At the r²SCAN+rVV10 level, Rb2Li2HfSe4 (C2/m) shows an electron effective mass for density of states calculations of 1.7 mₑ, an effective density of states for electrons at T = 300 K of 5.8e+19 cm⁻³, a spacing of the two lowest CBs of 1.37 eV, an effective mass of a hole (m*_h) of 0.73 mₑ, a hole DOS effective mass of 1.8 mₑ and a N_v at 300 K of 6.1e+19 cm⁻³. At the r²SCAN+rVV10 level, Rb2Ce2S5 (Cmce) shows an electron effective mass for density of states calculations of 13 mₑ, an effective density of states for electrons at T = 300 K of 1.1e+21 cm⁻³, a spacing of the two lowest CBs of 0.00 eV, an effective mass of a hole (m*_h) of 1.7 mₑ, a hole DOS effective mass of 5.3 mₑ and a N_v at 300 K of 3e+20 cm⁻³. According to r²SCAN+U, CuNi2(PO4)2 (P-1) has an electron effective mass for density of states calculations of 12 mₑ, an effective density of states for electrons at T = 300 K of 9.9e+20 cm⁻³, an energy offset of the next same-spin conduction band of 1.55 eV, an effective mass of a hole (m*_h) of 11 mₑ, a hole DOS effective mass of 9.1 mₑ and a N_v at 300 K of 6.9e+20 cm⁻³. At the r²SCAN+rVV10 level, Sn2Sb2Te4S (P-3m1) shows an electron effective mass for density of states calculations of 0.19 mₑ, an effective density of states for electrons at T = 300 K of 2.1e+18 cm⁻³, a spacing of the two lowest CBs of 0.21 eV, an effective mass of a hole (m*_h) of 0.10 mₑ, a hole DOS effective mass of 0.095 mₑ and a N_v at 300 K of 7.3e+17 cm⁻³. According to r2SCAN, Mg2HfSnO6 (R3) has an electron effective mass for density of states calculations of 0.43 mₑ, an effective density of states for electrons at T = 300 K of 7.2e+18 cm⁻³, a spacing of the two lowest CBs of 1.90 eV, an effective mass of a hole (m*_h) of 4.6 mₑ, a hole DOS effective mass of 16 mₑ and a N_v at 300 K of 1.7e+21 cm⁻³. At the r2SCAN level, Sr4CaO5 (I4/m) shows an electron effective mass for density of states calculations of 1.2 mₑ, an effective density of states for electrons at T = 300 K of 3.2e+19 cm⁻³, a spacing of the two lowest CBs of 0.78 eV, an effective mass of a hole (m*_h) of 1.5 mₑ, a hole DOS effective mass of 4.5 mₑ and a N_v at 300 K of 2.4e+20 cm⁻³. According to r2SCAN, CaTaF7 (P21/m) has an electron effective mass for density of states calculations of 16 mₑ, an effective density of states for electrons at T = 300 K of 1.6e+21 cm⁻³, a spacing of the two lowest CBs of 0.00 eV, an effective mass of a hole (m*_h) of 5.0 mₑ, a hole DOS effective mass of 5.8 mₑ and a N_v at 300 K of 3.5e+20 cm⁻³. At the r2SCAN level, BaMg2S3 (Immm) shows an electron effective mass for density of states calculations of 0.47 mₑ, an effective density of states for electrons at T = 300 K of 8.2e+18 cm⁻³, a spacing of the two lowest CBs of 1.25 eV, an effective mass of a hole (m*_h) of 0.62 mₑ, a hole DOS effective mass of 0.68 mₑ and a N_v at 300 K of 1.4e+19 cm⁻³.